Simulation summary

| Compound | Space group | Case | Method | Remark | Result |
|---|---|---|---|---|---|
| K3 Ni1 O2 | P4₂/mnm | - | r²SCAN shifted to the HSE06 gap | - | long-wavelength limit of the optical refractive index n∞ 1.73; high-frequency dielectric constant ε∞ 3.00; index of refraction at 589 nm 1.78; long-wavelength birefringence 0.064; birefringence Δn at 589 nm 0.077; Abbe no. 21 |
| As1 Ga2 Ta5 | Fmmm | - | r²SCAN | - | average QTAIM charge of Ta 0.66 e; average QTAIM charge of Ga -0.94 e; average QTAIM charge of As -1.40 e |
| Ti2IrZn5 | Pbam | - | r²SCAN | - | optical reflectivity R at 450 nm 47 %; optical reflectivity R at 550 nm 54 %; optical reflectivity R at 633 nm 57 %; optical reflectivity R at 650 nm 57 % |
| W7Ni6 | R-3m | (10-11) surface, 8.1 Å film | r²SCAN | - | surface energy σ 3.20 J/m2 |
| Ga3In2As4Sb | Imm2 | - | M06-SX | - | calculated Eg^dir 0.508 eV |
| Bi1 S2 Tl1 | R3̄m | - | r²SCAN+rVV10 shifted to the HSE06 gap | - | long-wavelength limit of the optical refractive index n∞ 3.60; high-frequency dielectric constant ε∞ 13.0; index of refraction at 589 nm 4.39; long-wavelength birefringence 0.062; birefringence Δn at 589 nm 0.249; absorption threshold for vertical transitions at α = 1 μm⁻¹ 1.17 eV |
| TiAlGe | P-62m | on the lattice of ScAlGe | PBEsol+DMFT | - | largest local d moment surviving at long times in the paramagnet 0.343 μB; largest instantaneous d-shell magnetic moment 1.704 μB; mass enhancement factor 1.274 |
| La4 Sc1 Te8 Y3 | R3̄m | - | r²SCAN+rVV10 | - | optical reflectivity R at 450 nm 13 %; optical reflectivity R at 550 nm 18 %; optical reflectivity R at 633 nm 33 %; optical reflectivity R at 650 nm 35 % |
| Au1 Se3 Tl1 U1 | Cmcm | - | r²SCAN+rVV10 | - | energy above the hull (EAH) 0.0 meV per atom; cohesive energy 4.31 eV atom⁻¹; density ρ 9.17 g/cm3; formation enthalpy with spin-orbit coupling -0.898 eV atom⁻¹ |
| Ir3 Se4 Te2 | C2/m | - | r²SCAN | - | Im ε_inter at ħω = 0.5 eV 24; Im ε_inter at ħω = 0.75 eV 7.6; Im ε_inter at ħω = 1 eV 13; Im ε_inter at ħω = 1.25 eV 14; Im ε_inter at ħω = 1.5 eV 13; Im ε_inter at ħω = 2 eV 18 |
| Co(H₂PO₂)Cl·H₂O | Pbca | - | r²SCAN+U+rVV10 | - | largest sphere-integrated spin magnetic moment 2.61 μB; average spin splitting in the highest 1 eV of occupied states 0.012 eV; mean spin-splitting energy over the first 1 eV of the unoccupied bands 0.004 eV; energy difference E_non-AM − EAM between the most stable non-altermagnetic and altermagnetic orders 0.0 meV per magnetic atom |
| K3 Mo1 Na1 O8 W1 | P3m1 | [112̄0] axis strained uniaxially by -0.5% | MACE-MPA-0 (machine-learned potential) | doubtful: the cells may differ in a second way, such as a distortion that only some of them made, so their differences needn't come from the stated change | lowest optical phonon frequency at Γ (imaginary shown as negative) -28.91 1/cm |
| Al6 Co2 Ir3 Ni1 | Pm | - | r²SCAN | - | volume per atom 12.6 A^3/atom |
| Ga4Sb3As | I-42m | As on Sb's site, site 4d at 0 0.5 0.25, in the growth that favours it most | r²SCAN+rVV10 with HSE06 band edges | - | E_form (EF at midgap) 0.06 eV |
| Rh2Te2IBr | Cm | - | r²SCAN+rVV10 | - | Rh RMS displacement per axis at 298 K 0.093 Å; Te RMS displacement per axis at 298 K 0.095 Å; I RMS displacement per axis at 298 K 0.102 Å; Br RMS displacement per axis at 298 K 0.109 Å |
| Sr7Mn4O12 | P21/c | - | r²SCAN+U and HSE06 | - | highest infrared-active longitudinal optical mode frequency 702 1/cm |